We ran r2SCAN, initial state alone on monoclinic Ca$_2$TiNbO$_6$ (No. 14) (element: Nb) and found that its mean initial-state estimate of the Nb 3d5/2 binding energy is 205.62 eV and its range of the initial-state estimates of Nb 3d5/2 over the sites is 0.00 eV.